Calculated properties

Within r2SCAN+rVV10, tetragonal BiBa₂ [I4/mmm] is found to have a magnetic moment of 0.9 μB per formula unit.

rhombohedral NbSeCl [R3m] was studied in r2SCAN+rVV10, where its total spin moment per formula unit equals 0.00 μB.

Within DFT (r2SCAN), cubic Ga₆Pd₇Na₄ [Im3̄m] is found to have a total moment μ_tot of 0.00 μB per formula unit.

cubic double perovskite Sr2MnWO6 [Fm-3m] was studied in r2SCAN+U, where its net magnetic moment equals 0.00 μB/formula unit.

Within r2SCAN+rVV10, Mn2TiO6 [P1] is found to have a magnetic moment per formula unit of 3.00 μB.

Within r2SCAN+rVV10, zircon-type ScVO4 [I41/amd] is found to have a net moment of 0.00 μB/formula unit.

orthorhombic WHf₂Lu₂Si₄ [Pnma] was studied in DFT (r2SCAN), where its total magnetic moment equals 0.00 μB/formula unit.

Within DFT (r2SCAN), triclinic GaAgGeS₄ [P1] is found to have a magnetic moment of 0.00 μB per formula unit.

Within DFT (r2SCAN), CaCd3O4 [Cmmm] is found to have a magnetic moment of 0.00 μB per formula unit.

PbAc2MnO6 [Fm-3m] was studied in r2SCAN+U, where its total spin moment equals 0.00 μB/formula unit.

Within hybrid DFT (HSE06), monoclinic Li₂LaO₃H [P2₁/m] is found to have a total magnetic moment per formula unit of 0.00 μB.

Within DFT (PBEsol), Sc3SbTe2 [R-3m] is found to have a total spin moment of 0.00 μB/formula unit.

rhombohedral SnRu₂CaO₆ [R32] was studied in revTPSS (remark: another spin order may be lower), where its magnetic moment equals 2.53 μB/formula unit.

tetragonal Ni₉Si₄B₂ [I4̄2m] was studied in DFT (r2SCAN), where its magnetic moment equals 0.00 μB/formula unit.

Within DFT (r2SCAN), tetragonal AlPt [I4/m] is found to have a magnetic moment per formula unit of 0.00 μB.

orthorhombic Pt₃YO₆ [Cmmm] was studied in DFT (PBEsol), where its magnetic moment equals 0.00 μB per formula unit.

Within revTPSS, CoFe [Cmme] (remark: another spin order may be lower) is found to have a total magnetic moment per formula unit of 4.31 μB.

triclinic ZrTl₄S₄ [P1̄] was studied in r2SCAN+rVV10, where its net magnetic moment equals 0.00 μB per formula unit.

Within DFT (r2SCAN), cubic Tc₂WTi [Fm3̄m] is found to have a total magnetic moment of 0.00 μB per formula unit.

Within DFT (r2SCAN), monoclinic GdRb₃Br₆ [C2] (remark: the magnetic order is undecided) is found to have a total magnetic moment of 7.0 μB/formula unit.

tetragonal Au₂CoTi₂ [I4/mmm] was studied in DFT (r2SCAN), where its total moment μ_tot equals 0.00 μB per formula unit.

orthorhombic Cu₂MnGe [Cmcm] was studied in hybrid DFT (HSE06) (remark: another spin order may be lower), where its total magnetic moment equals 4.1 μB per formula unit.

monoclinic ZnMg₂O₃ [C2/m] was studied in DFT (r2SCAN), where its total spin moment equals 0.00 μB/formula unit.

HfVSe2Te2 [P-6m2] was studied in hybrid DFT (HSE06) (remark: another spin order may be lower), where its magnetic moment equals 1.17 μB/formula unit.

Within DFT (r2SCAN), tetragonal Pt₂Na₄O [I4/mmm] is found to have a total magnetization per formula unit of 0.00 μB.

Hg3Se2S [Cc] was studied in r2SCAN+rVV10, where its net magnetic moment equals 0.00 μB/formula unit.

Within r2SCAN0, tetragonal Ni₂MgO₄ [I4₁/a] is found to have a net magnetic moment of 2.00 μB/formula unit.

Within DFT (r2SCAN), orthorhombic CoReTh [Imma] is found to have a magnetic moment of 0.00 μB/formula unit.

orthorhombic Cu₂NiCa₃ [Cmcm] was studied in DFT (PBE), where its magnetic moment equals 0.00 μB per formula unit.

tetragonal Al₂CoIr [P4/mmm] was studied in DFT (PBE), where its net magnetic moment equals 0.26 μB per formula unit.

Within DFT (r2SCAN), La5Ti4O15 [P-3c1] is found to have a magnetic moment of 1.00 μB per formula unit.

Within DFT (r2SCAN), orthorhombic VZrP [Pnma] is found to have a total moment μ_tot of 0.00 μB per formula unit.